Calculated properties

orthorhombic Sr₆AgAu₅ [Cmmm, No. 65] by r²SCAN → states at the Fermi level 0.72 per eV per atom
SrYCuTe2Se [Cmcm] by r2SCAN and r2SCAN+rVV10 → electronic permittivity 8.06, ionic permittivity 7.14, refractive index 2.84, birefringence 0.112, reflectance below the gap 0.229, electronic polarisability 27.3 Å³ per formula unit
hexagonal Sr₅In₆ [P-6m2, No. 187] by r²SCAN → mean Bader basin volume (Sr) 24.0 Å³, mean Bader basin volume (In) 40.9 Å³
orthorhombic YPtSn [Pnma, No. 62] by r²SCAN → mean Bader charge (Y) 1.76 e, mean Bader charge (Pt) -1.80 e, mean Bader charge (Sn) 0.04 e
trigonal Cu₂Al₃(11-20) [P-3m1, No. 164], top layer Cu₂Al₃, then Cu₂Al₃ by r²SCAN → work function 4.56 eV
Ra2HfTiO6 [Fm-3m] by G0W0 from r2SCAN (with r2SCAN's spin-orbit coupling added) → calculated least direct gap by G0W0 with spin-orbit coupling 4.13 eV, calculated excess of the least direct gap over the band gap by G0W0 with spin-orbit coupling 0.00 eV
tetragonal Ba₂OTe [P4/nmm, No. 129], native oxygen interstitial (Oᵢ) by HSE (remark: further charges may be stable) → transition level above valence band (0/-2) 1.68 eV, transition level below conduction band (0/-2) 0.93 eV
hexagonal Zr₃IrAl₃Si₂ [P-62m, No. 189] by r²SCAN → colour CIELAB (L*) 77, colour CIELAB (a*) 4, colour CIELAB (b*) 2, colour CIELAB (C*) 4
SrNi(SeO4)2 [R-3] by r2SCAN+U → magnetisation 0.15 T
orthorhombic LaYGaSn [Amm2, No. 38] by GGA-PBEsol (remark: without LO-TO splitting) → highest zone-center phonon frequency 181 cm⁻¹
CuAu2Zn6 [C2/m] by r²SCAN → permittivity at 633 nm (ε1) -23, permittivity at 633 nm (ε2) 21
monoclinic Ca₅Hg₇O₁₂ [C2/c, No. 15] by r2SCAN0 → calculated band gap 3.71 eV
orthorhombic BaCu(PO₄)F [P2₁2₁2₁, No. 19] by r2SCAN and HSE06 → largest shear thickness coupling k2 0.2 %, largest clamped film e31f 0.15 C/m², largest harvesting figure 0.25 GPa
rhombohedral Sr₅Al₉(0001) [R-3m, No. 166], top layer Al, then Sr by r²SCAN → work function 3.18 eV
tetragonal ZrO₂ [P4₂/nmc, No. 137], carbon substituting for oxygen (C_O), at the allowed chemical potentials that minimize its formation energy by r2SCAN with HSE06 band edges → formation energy with Fermi level at valence band top (charge +4) -9.12 eV, formation energy with Fermi level at valence band top (charge +3) -5.78 eV, formation energy with Fermi level at valence band top (charge -1) 7.72 eV, formation energy with Fermi level at valence band top (charge -2) 10.43 eV
tetragonal MgIn₂GeN₄ [I-42m, No. 121] by r²SCAN → nearest neighbours (Ge–N) 1.88 Å, nearest neighbours (Mg–N) 2.12 Å, nearest neighbours (In–N) 2.15 Å
orthorhombic ordered CrSI₀.₅Br₀.₅ [Pmm2, No. 25] by r2SCAN+rVV10 → mean Bader charge (Cr) 1.39 e, mean Bader charge (S) -0.92 e, mean Bader charge (I) -0.39 e, mean Bader charge (Br) -0.54 e
MoRu3 [Pmmn] by r²SCAN → colour CIELAB (L*) 84, colour CIELAB (a*) 0.00, colour CIELAB (b*) -2, colour CIELAB (C*) 2
rhombohedral RbInO₂ [R3m, No. 160] by GGA-PBEsol → lowest optical phonon at the zone centre (negative if imaginary) 75.11 cm⁻¹, mean electronic relative permittivity 4.110, long-wavelength refractive index (mean over directions) 2.027, birefringence (extraordinary less ordinary index) -0.108
InP–In₀.₉₃₇₅Al₀.₀₆₂₅As₀.₄₃₇₅P₀.₅₆₂₅ heterointerface, strained to InP (001) by HSE06 + spin-orbit coupling → electron barrier from the first layer into the second -0.118 eV, hole barrier from the first layer into the second -0.233 eV, calculated first layer's gap 1.384 eV, calculated second layer's gap 1.034 eV
orthorhombic WTiO₄(100) [P2₁2₁2, No. 18], film 11.6 angstroms in thickness by SOGGA (remark: doubtful: it includes the strain energy of another functional's geometry) → surface energy 1.35 J/m²
rock-salt SrTe [Fm-3m, No. 225], nitrogen substituting for tellurium (N_Te), at the allowed chemical potentials that minimize its formation energy by r2SCAN+rVV10 with HSE06 band edges (remark: further charges may be stable) → formation energy with Fermi level in mid gap 2.26 eV
LiBeBO3 [P-1] by r²SCAN → electron density of states mass 0.66 m_e, effective density of conduction states at 300 K 1.4e+19 per cm³, distance to the next conduction band 0.60 eV, hole mass 5.4 m_e, hole density of states mass 12 m_e, effective density of valence states at 300 K 9.8e+20 per cm³
trigonal CdIBr [P3m1, No. 156] by r2SCAN+rVV10 → mean electron effective mass 0.28 electron masses